Compound, Theory, DMFT mass enhancement, Coefficient of the T-linear electronic heat capacity per formula unit in DMFT [mJ/(mol K²)], Instantaneous local moment (DFT+DMFT) [Bohr magnetons], Long-time local moment from DMFT [Bohr magnetons], Energy gap from paramagnetic DMFT [eV], observed
tetragonal dimolybdenum nitride, "r2SCAN+DMFT at 600 K, paramagnetic", 1.13, 5.2, 1.717, 0.09, 0.0, "Mo2N (phase not stated): band gap 0 eV (a metal, no gap)"